Q: What does PBEsol give for monoclinic In4SiS3 in #13?
A: The cell volume V (Z = 2) is 343.4 Å³ and the volume per atom is 21.46 Å³.

Task: estimate the PET-OMAD-S (machine-learned potential) result for orthorhombic Al3ZnRu2 in #65.
Answer: cell volume 160.7 Å³ and number of formula units Z 2